Simulation summary

Within DFT-r2SCAN, SrGa2O4 (No. 122) is found to have a Ga–O nearest-neighbor distance of 1.86 angstrom and a Sr–O nearest-neighbor distance of 2.42 angstrom.

Cs2Al2O3F2 (C2/m) was studied in DFT-r2SCAN, where its Al–O nearest-neighbor distance equals 1.73 angstrom, its Al–F nearest-neighbor distance equals 1.75 angstrom and its Cs–O nearest-neighbor distance equals 3.07 angstrom.

YPS4 (No. 2) was studied in r²SCAN+rVV10, where its P–S nearest-neighbor distance equals 2.00 angstrom and its Y–S nearest-neighbor distance equals 2.71 angstrom.

Within DFT-r2SCAN, Ag3Au7Al2 (No. 2) is found to have an Au–Al nearest-neighbor distance of 2.56 angstrom and an Ag–Au nearest-neighbor distance of 2.85 angstrom.

Within DFT-r2SCAN, Sr2Mg4Pt3 (No. 189) is found to have a Mg–Pt nearest-neighbor distance of 2.62 angstrom and a Sr–Pt nearest-neighbor distance of 2.94 angstrom.

Within r²SCAN+rVV10, Cs5BaI6 (No. 12) is found to have a Ba–I nearest-neighbor distance of 3.50 angstrom and a Cs–I nearest-neighbor distance of 3.78 angstrom.

Within r²SCAN+rVV10, C10H8MnN14 (No. 2) is found to have a C–H nearest-neighbor distance of 1.08 angstrom, a nearest-neighbour spacing d(N–N) of 1.13 angstrom, a C–N nearest-neighbor distance of 1.34 angstrom, a nearest-neighbour spacing d(C–C) of 1.38 angstrom and a Mn–N nearest-neighbor distance of 2.19 angstrom.

Within r²SCAN+rVV10, C10H14Br2Ru (No. 2) is found to have a C–H nearest-neighbor distance of 1.08 angstrom, a nearest-neighbour spacing d(C–C) of 1.41 angstrom, a Ru–C nearest-neighbor distance of 2.16 angstrom and a Ru–Br nearest-neighbor distance of 2.53 angstrom.

Within DFT-r2SCAN, K4Au8Ga (C2/m) is found to have an Au–Ga nearest-neighbor distance of 2.44 angstrom, a nearest-neighbour spacing d(Au–Au) of 2.71 angstrom and a K–Au nearest-neighbor distance of 3.35 angstrom.

MgInGaS4 (No. 74) was studied in DFT-r2SCAN, where its Ga–S nearest-neighbor distance equals 2.30 angstrom, its Mg–S nearest-neighbor distance equals 2.57 angstrom and its In–S nearest-neighbor distance equals 2.60 angstrom.

Cr4As3P (Pmm2) was studied in DFT-r2SCAN, where its Cr–P nearest-neighbor distance equals 2.47 angstrom and its Cr–As nearest-neighbor distance equals 2.51 angstrom.

Within r²SCAN+rVV10, KNa3Au2Sb2 (Pm) is found to have an Au–Sb nearest-neighbor distance of 2.66 angstrom, a Na–Sb nearest-neighbor distance of 3.14 angstrom, a nearest-neighbour spacing d(Na–Na) of 3.35 angstrom and a K–Sb nearest-neighbor distance of 3.39 angstrom.